{"compound": "CdSc2InN", "space_group": "P4/mmm", "method": "r²SCAN", "formation enthalpy [eV per atom]": -0.80}
{"compound": "F6MgTe", "space_group": "#148", "method": "r²SCAN", "formation enthalpy [eV per atom]": -2.73}
{"compound": "BaInPt2Zn", "space_group": "#119", "method": "r²SCAN", "formation enthalpy [eV per atom]": -0.73}
{"compound": "C12H8CdN4O2", "space_group": "#14", "method": "r²SCAN+rVV10", "formation enthalpy [eV per atom]": -0.11}
{"compound": "Li2TaSbO6", "space_group": "R-3", "method": "r²SCAN", "formation enthalpy [eV per atom]": -2.38}
{"compound": "Nb3S6V", "space_group": "#182", "method": "r²SCAN", "formation enthalpy [eV per atom]": -1.41}
{"compound": "Ca2Co3Zn", "space_group": "#166", "method": "r²SCAN", "formation enthalpy [eV per atom]": 0.03}
{"compound": "ZnAl2SnO6", "space_group": "P-3m1", "method": "SevenNet-0+D3(BJ) (machine-learned potential)", "formation enthalpy [eV per atom]": -2.21}
{"compound": "Ga3Pt5", "space_group": "#55", "method": "r²SCAN", "formation enthalpy [eV per atom]": -0.59}
{"compound": "NbTaW6", "space_group": "#123", "method": "LDA", "remark": "doubtful: it includes the strain energy of another functional's geometry", "formation enthalpy [eV per atom]": -0.07}
{"compound": "KNa2O3PS", "space_group": "#8", "method": "r²SCAN+D3(BJ)", "remark": "doubtful: it includes the strain energy of another functional's geometry", "formation enthalpy [eV per atom]": -2.13}
{"compound": "Mn5Sc4W", "space_group": "#123", "method": "PBEsol", "formation enthalpy [eV per atom]": 0.09}